DFT results

Formula  Space group  Functional  Result
Ni2AlGeSi2  R3m  r²SCAN  cell volume V (hexagonal axes, 18 atoms) 247.0 Å³
C4HP5  P21/c  r2SCAN+D3(BJ)  volume of the unit cell (Z = 4) 711.7 Å³